## Nd<sub>2</sub>Cu<sub>2</sub>O<sub>5</sub> in Pbam, orthorhombic
r2SCAN meta-GGA results
unit cell volume (Z = 2): 215.3 Å³

## SnCd<sub>3</sub>STe<sub>3</sub> in P3m1, trigonal
r2SCAN meta-GGA results
cell volume V: 271.8 Å³
number of formula units Z: 1

## Mo<sub>3</sub>InSe<sub>3</sub> in P6<sub>3</sub>/m, hexagonal
DFT-LDA results
cell volume V: 287.2 Å³
number of atoms in the cell: 14

## CaLaCuTeS<sub>2</sub> in Cmcm, orthorhombic
r2SCAN+rVV10 results
unit cell volume (24 atoms): 626.6 Å³

## CsRbLi<sub>3</sub>I<sub>5</sub> in Cm, monoclinic
BEEF-vdW results
unit cell volume: 798.4 Å³
number of atoms in the cell: 20

## Pb<sub>4</sub>CdO<sub>4</sub>I<sub>2</sub> in C2/m, monoclinic
r2SCAN+rVV10 results
volume of the unit cell (Z = 2): 510.8 Å³

## RbSc(SeO3)2 in P63mc
HSE06 hybrid DFT results
unit cell volume: 346.0 Å³
number of formula units Z: 2
volume per atom: 17.30 Å³

## FeCo<sub>2</sub>Pd<sub>2</sub> in C2/m, monoclinic
DFT (PBEsol) results
unit cell volume (10 atoms): 124.4 Å³
volume per atom: 12.44 Å³

## HfSiTe in P4/nmm
vdW-DF-cx results
unit cell volume: 127.3 Å³
number of atoms in the cell: 6

## MnFe<sub>2</sub>Co in P3m1, trigonal
r2SCAN+rVV10 results
volume of the conventional unit cell (Z = 1): 39.73 Å³

## CuO<sub>2</sub> (copper dioxide) in R-3m, rhombohedral
r2SCAN+D3(BJ) results
unit cell volume (hexagonal axes, Z = 3): 87.04 Å³

## Ga<sub>2</sub>B<sub>2</sub>N<sub>3</sub>P in Pmm2, orthorhombic
rev-vdW-DF2 results
unit-cell volume (Z = 1): 109.2 Å³
volume per atom: 13.65 Å³

## MgZnSe<sub>2</sub> in Fd-3m, cubic
AM05 results
volume of the conventional unit cell: 1240 Å³
number of atoms in the cell: 64
volume per atom: 19.38 Å³

## TiCo<sub>2</sub>Ge in P4<sub>2</sub>/mmc, tetragonal
DFT (PBEsol) results
cell volume V: 194.4 Å³
number of formula units Z: 4
volume per atom: 12.15 Å³

## Pb4ZnSeTe4 in I4/mmm
DFT (PBEsol) results
unit cell volume: 623.3 Å³
number of atoms in the cell: 20

## Pt<sub>3</sub>Li<sub>2</sub> in P-3m1, trigonal
r2SCAN meta-GGA results
conventional cell volume (Z = 1): 70.24 Å³

## Ag2TeCl6 in R-3
rVV10 results
unit cell volume (hexagonal axes): 690.4 Å³
number of formula units Z: 3

## Hg<sub>5</sub>ZnSe<sub>5</sub>Te in P3, trigonal
r2SCAN meta-GGA results
cell volume V: 351.8 Å³
number of formula units Z: 1
volume per atom: 29.32 Å³

## NaCuFe<sub>2</sub>Se<sub>4</sub> in P2<sub>1</sub>, monoclinic
r2SCAN meta-GGA results
cell volume V (16 atoms): 375.5 Å³

## Cs<sub>2</sub>Tl<sub>3</sub>I<sub>4</sub>Br in C2/m, monoclinic
r2SCAN meta-GGA results
conventional cell volume (Z = 2): 967.4 Å³

## HfTiN in Cmmm, orthorhombic
DFT (PBE) results
unit-cell volume: 167.3 Å³
number of formula units Z: 4

## AgGaB<sub>4</sub>C<sub>4</sub> in P2/m, monoclinic
PET-MAD-S 1.6 (machine-learned potential) results
cell volume: 102.4 Å³
number of atoms in the cell: 10
volume per atom: 10.24 Å³

## B<sub>2</sub>PSb in R3m, rhombohedral
rev-vdW-DF2 results
unit cell volume (hexagonal axes, 12 atoms): 181.2 Å³

## rock-salt zirconium(III) nitride
DFT (PBE) results
unit cell volume: 97.00 Å³
number of atoms in the cell: 8